Calculations on In6WO12 in R-3 with PET-OMat-S+D3(BJ) (machine-learned potential) yield a unit cell volume (hexagonal axes) of 720.0 Å³ and a number of atoms in the cell of 57. Calculations on Be4AlC2N in P63mc with r2SCAN+rVV10 yield a cell volume of 123.2 Å³ and a number of atoms in the cell of 16. Calculations on NiFe in Pm-3m with PET-OMat-S (machine-learned potential) yield a unit cell volume (Z = 1) of 22.89 Å³. Calculations on HfZrTiGeO8 in I-4 with SevenNet-0 (machine-learned potential) yield a cell volume (24 atoms) of 259.4 Å³ and a volume per atom of 10.81 Å³. Calculations on CaSc2TiP4 in P2/m with r2SCAN yield a unit cell volume of 152.5 Å³ and a number of formula units Z of 1. Calculations on Mg3CdTe4 in I-42m with r2SCAN+rVV10 yield a unit-cell volume of 538.7 Å³, a number of formula units Z of 2 and a volume per atom of 33.67 Å³. With r2SCAN, we obtain for LaCoAl3 in Pnma a volume of the conventional unit cell (20 atoms) of 371.2 Å³ and a volume per atom of 18.56 Å³. With r2SCAN, we obtain for Y2Pd2Sn in Immm a cell volume (Z = 2) of 219.9 Å³. Calculations on Zn2GeSiBiSb3 in P1 with LDA yield a volume of the conventional unit cell of 222.0 Å³ and a number of formula units Z of 1. With AM05, we obtain for MnB4 in P21/c a unit-cell volume (20 atoms) of 140.8 Å³. Calculations on HfTi2ZrO8 in Imm2 with PBEsol yield a unit-cell volume (24 atoms) of 274.5 Å³. With r2SCAN, we obtain for SiO2 in Cmcm a unit cell volume (48 atoms) of 892.8 Å³. With r2SCAN, we obtain for Cu2Ge in Fm-3m a conventional cell volume (Z = 4) of 177.8 Å³. Calculations on Sc2ZrN2 in Immm with r2SCAN+rVV10 yield a volume of the conventional unit cell (10 atoms) of 140.9 Å³. With r2SCAN+U, we obtain for Sr2NiIrO6 in C2/m a cell volume V (20 atoms) of 243.4 Å³. With r2SCAN+rVV10, we obtain for TbBr2Cl in C2/m a unit cell volume (16 atoms) of 537.9 Å³. With MACE-MPA-0 (machine-learned potential), we obtain for Ru4GeSi3 in R3 a unit-cell volume (hexagonal axes) of 325.4 Å³ and a number of formula units Z of 3. Calculations on Ga2NAs in R3m with r2SCAN yield a unit cell volume (hexagonal axes, 12 atoms) of 200.7 Å³. With r2SCAN+rVV10, we obtain for CsLaRh4As4 in P4/mmm a volume of the unit cell (10 atoms) of 212.5 Å³. With B3LYP, we obtain for Bi2I4O13 in P212121 a volume of the conventional unit cell of 1304 Å³ and a number of atoms in the cell of 76. With PBEsol, we obtain for SrFe2TiO6 in R32 a conventional cell volume (hexagonal axes, 30 atoms) of 313.0 Å³ and a volume per atom of 10.43 Å³. With PBEsol, we obtain for GeSb2Te4 in I-4m2 a unit cell volume of 429.4 Å³ and a number of atoms in the cell of 14. With r2SCAN, we obtain for Ti3Mo2Pt in P4/mmm a unit cell volume (Z = 1) of 93.86 Å³. Calculations on NbMoSi4 in C2/m with HSE06 yield a conventional cell volume (12 atoms) of 166.3 Å³. With r2SCAN+rVV10, we obtain for Li2ZrCoCu2Al3 in Amm2 a unit cell volume (Z = 2) of 259.7 Å³. With CHGNet 0.3.0 (machine-learned potential), we obtain for CdZn2S2Se in I-4m2 a unit cell volume of 280.2 Å³, a number of formula units Z of 2 and a volume per atom of 23.35 Å³. With PBE, we obtain for GaAlN2 in P3m1 a unit cell volume of 89.57 Å³ and a number of atoms in the cell of 8. With r2SCAN+U, we obtain for LiFe3O4 in Pmmn a conventional cell volume of 177.4 Å³ and a number of atoms in the cell of 16. Calculations on SnSiC2 in Imm2 with r2SCAN yield a unit cell volume of 222.5 Å³, a number of atoms in the cell of 16 and a volume per atom of 13.90 Å³. With r2SCAN, we obtain for Lu15Bi16ZrO48 in R3 a unit cell volume (hexagonal axes) of 3658 Å³, a number of atoms in the cell of 240 and a volume per atom of 15.24 Å³. Calculations on Hf2O in P-3m1 with revTPSS yield a volume of the conventional unit cell (3 atoms) of 45.23 Å³. Calculations on TiNiSi2 in Pmn21 with SevenNet-l3i5 (machine-learned potential) yield a cell volume of 106.2 Å³, a number of formula units Z of 2 and a volume per atom of 13.28 Å³.